Calculated properties

Within PET-MAD-S 1.6+D3(BJ) (machine-learned potential), a 2D form of InSeF (space group C2/m) (1 layer) is found to have a cleavage energy of 0.27 J/m².